First-principles data

Ta₂ZrS₂Se₄ in P3m1 / r2SCAN+D3(BJ) / crystallographic density Dx: 6.722 g/cc / average distance from each atom to its closest neighbor: 2.588 angstrom / lattice parameter a: 3.484 angstrom / lattice parameter c: 19.58 angstrom / mean Zr-site bond distance (CN = 6): 2.560 angstrom
Gd₂Cu₂As₃O in P4/nmm / r2SCAN / crystallographic density Dx: 7.95 g/cc / formation energy ΔEcp relative to the most competing phases: 2 meV atom⁻¹ / cohesive energy of the solid: 4.80 eV per atom / D(EF): 0.37 per eV per atom
Li₂HfTeO₆ in R3 / r2SCAN / crystallographic density Dx: 6.52 g/cc / formation energy ΔEcp relative to the most competing phases: -9 meV atom⁻¹ / cohesive energy of the solid: 5.21 eV per atom
Sc₃Te₄ in R3m / rev-vdW-DF2 / crystallographic density Dx: 5.39 g/cc / formation energy ΔEcp relative to the most competing phases: 75 meV atom⁻¹ / D(EF): 0.36 per eV per atom